Simulation summary

* ScFe4Ga8 (I4/mmm, #139): r²SCAN site moments (Sc) -0.12 μB, site moments (Fe) 2.27 μB
* Ba2Ni3N2 (Aea2, #41): r²SCAN site moments (N) 0.10 μB
* HgGaF6 (P-1, #2): r²SCAN site moments (Hg) 0.34 μB
* Ce2CI2 (R-3m, #166): r2SCAN+rVV10 site moments (Ce) 0.86 μB, site moments (C) -0.11 μB
* KFeCrF6 (C2/c, #15): r2SCAN+U site moments (Fe) 3.50 μB, site moments (Cr) 2.41 μB
* RbCaMn2I8 (P-3, #147): r2SCAN+U+rVV10 site moments (Mn) 4.43 μB
* CuCoCrO4 (P4_122, #91): r2SCAN+U site moments (Cu) -0.65 μB, site moments (Co) 0.03 μB, site moments (Cr) 2.39 μB
* Ni9Ga2Al (P4/mmm, #123): r²SCAN site moments (Al) -0.03 μB
* Y8C4Bi (C2/m, #12): r²SCAN site moments (Bi) -0.08 μB
* Co14NiGe (Amm2, #38): r²SCAN site moments (Ni) 0.57 μB, site moments (Ge) -0.03 μB
* V6CrAl (Pm-3, #200): r²SCAN site moments (V) -0.22 μB, site moments (Cr) 1.87 μB
* Mn7Co (Im-3m): r²SCAN site moments (Co) 1.80 μB
* CsSrCrO4 (P21/m): r2SCAN+U site moments (Cr) 0.76 μB
* Zr2IrAu (P4/mmm): r²SCAN site moments (Zr) 0.13 μB, site moments (Ir) 0.06 μB
* Na2FeTeO6 (R3): r2SCAN+U site moments (Fe) 3.41 μB
* VMnCoGa (P-43m, #215): r²SCAN site moments (V) -1.16 μB
* Nb4MoMn5 (P4/mmm): r²SCAN site moments (Mo) -1.14 μB
* CuFeCr4Se8 (F-43m, #216): r²SCAN site moments (Cu) -0.13 μB, site moments (Fe) -3.52 μB, site moments (Cr) 2.86 μB
* EuAcCl4 (C2/c, #15): r2SCAN+rVV10 site moments (Eu) 6.91 μB
* RbNp(AsO4)2 (R-3, #148): r2SCAN+U site moments (Np) 1.87 μB
* Ti3Co4Zn (R-3m, #166): r²SCAN site moments (Zn) -0.05 μB
* Rb6PuI8 (R-3, #148): r2SCAN+U site moments (Pu) 5.71 μB
* Eu4OCl6 (P6_3mc, #186): r2SCAN+rVV10 site moments (O) -0.08 μB
* TlBa2CuO5 (Tl-1201): r²SCAN site moments (Cu) -0.07 μB
* Hf2MnCo5B2 (P4/mbm, #127): r²SCAN site moments (Hf) -0.14 μB, site moments (Mn) 3.50 μB, site moments (B) -0.03 μB
* Rb3Ce2PaTe6 (C2/m): r2SCAN+rVV10 site moments (Ce) 1.15 μB, site moments (Pa) 1.46 μB